{"formula": "Y2InSbO7", "sg": "No. 74", "case": "wavelength: 248, thickness: 2000, diameter: 50, bias: 3, gap: HSE06, bands: semilocal", "xc": "AMSET (on r2SCAN's bands)", "mobility of electrons in the photodiode [cm²/(V s)]": 62.7, "mobility of holes in the photodiode [cm²/(V s)]": 10.0}